Computed values

HfSiO₄ (hafnium silicate) (No. 141), hydrogen in an interstitial position adjacent to hydrogen in an interstitial position by HSE06 -> metastable ε(-/2-) − Ev 3.80 eV, metastable Ec − ε(-/2-) 3.44 eV
monoclinic hafnium oxide, copper in an interstitial position by r2SCAN -> metastable ε(+/0) − Ev 4.15 eV, metastable ε(0/-) − Ev 3.88 eV
InGaZnO₄ (IGZO) (No. 10), tungsten substitutional on indium adjacent to a nitrogen substitutional on oxygen, ordered alloy phase by r2SCAN (remark: N_O–W_In(+5) is lower with its parts further apart; the host may rearrange around N_O–W_In(+5); N_O–W_In(+5) may not be converged) -> metastable ε(6+/5+) − Ev -1.11 eV, metastable ε(5+/4+) − Ev -0.40 eV